DFT results

| Compound | Space group | Method | Result |
|---|---|---|---|
| NaCl-type NdN | - | DFT (PBE) | unit cell volume (8 atoms) 137.9 Å³ |
| Ni4U3Si4 | Immm | DFT (r2SCAN) | conventional cell volume 365.2 Å³; number of formula units Z 2 |
| Tl9ScY2 | P-3m1 | MACE-MPA-0 (machine-learned potential) | unit cell volume (12 atoms) 321.0 Å³ |
| LiCa | Pm-3m | DFT (LDA) | conventional cell volume 57.63 Å³; number of formula units Z 1 |
| Ni8Co15B6 | Fm-3m | DFT (r2SCAN) | volume of the unit cell (116 atoms) 1116 Å³ |
| rock-salt MgSe | Fm-3m | CHGNet 0.3.0 (machine-learned potential) | unit cell volume (8 atoms) 166.2 Å³ |
| ferroelectric NbLiO3 | R3c | r2SCANh | conventional cell volume (hexagonal axes) 314.7 Å³; number of atoms in the cell 30 |
| Pb5S2I6 | C2/m | vdW-DF-cx | conventional cell volume (Z = 2) 907.9 Å³ |